Compound; Symmetry; Method; Mean distance from the Hf site to its 11 nearest neighbours [Å]
LiScHfCoCu₂Al₃; Pm; r²SCAN; 2.848